Calculated properties

crystal	symmetry	theory	result
Ba5Sn2As6	Pbam, No. 55	r2SCAN+rVV10	occupied As 4s band center relative to the valence band maximum -9.83 eV; 4p orbital population per As atom (occupied states) 4.4; occupied As 4p band center relative to the valence band maximum -1.64 eV
KIn5S8	C2/m, No. 12	r2SCAN	occupied S 3p band center relative to the valence band maximum -1.92 eV
Cs3Ca2PaSe6	C2/m, No. 12	r2SCAN+rVV10	occupied Se 4p band center relative to the valence band maximum -1.03 eV
elpasolite Cs2NaLuCl6	Fm-3m	r2SCAN+rVV10	occupied Cl 3p band center relative to the valence band maximum -1.04 eV
Ba4GeP4	P4_2/nmc, No. 137	r2SCAN+rVV10	occupied P 3p band center relative to the valence band maximum -1.41 eV
Sn3BrCl5	C2/m	r2SCAN+rVV10	occupied Cl 3p band center relative to the valence band maximum -2.98 eV
Cs3ScAs2	Ibam, No. 72	r2SCAN+rVV10	occupied As 4p band center relative to the valence band maximum -1.10 eV
CsIn3Cl8	P-3m1, No. 164	r2SCAN+rVV10	occupied Cl 3p band center relative to the valence band maximum -1.97 eV
FrCeAgS3	Cmcm, No. 63	r2SCAN+rVV10	occupied S 3p band center relative to the valence band maximum -1.86 eV
K3GdBr6	C2, No. 5	r2SCAN+rVV10	occupied Br 4p band center relative to the valence band maximum -0.78 eV
RbBiHgI6	P312, No. 149	r2SCAN+rVV10	occupied Hg 5d band center relative to the valence band maximum -5.78 eV; 5p orbital population per I atom (occupied states) 5.4; occupied I 5p band center relative to the valence band maximum -1.11 eV
AuPaCl6	P-1	r2SCAN+rVV10	occupied Cl 3p band center relative to the valence band maximum -2.20 eV
CsRbAl2Br8	R-3, No. 148	r2SCAN+rVV10	occupied Br 4p band center relative to the valence band maximum -1.10 eV
NaTlBaCl6	P312, No. 149	r2SCAN+rVV10	occupied Cl 3p band center relative to the valence band maximum -0.83 eV
RbHgPuTe3	P21/m	r2SCAN+rVV10	occupied Pu 5f band center relative to the valence band maximum -0.95 eV; 5s orbital population per Te atom (occupied states) 1.7; occupied Te 5s band center relative to the valence band maximum -10.93 eV; 5p orbital population per Te atom (occupied states) 4.6; occupied Te 5p band center relative to the valence band maximum -2.19 eV
BaCeCuSe3	Cmcm, No. 63	r2SCAN+rVV10	occupied Cu 3d band center relative to the valence band maximum -2.58 eV; 4p orbital population per Se atom (occupied states) 4.9; occupied Se 4p band center relative to the valence band maximum -3.31 eV